Computed values

InSr8N4 [R-3m] / DFT (PBEsol) / energy of formation: -0.5 eV/atom
CuRh3Ca2 [R-3m] / r2SCAN meta-GGA / energy of formation: -0.4 eV/atom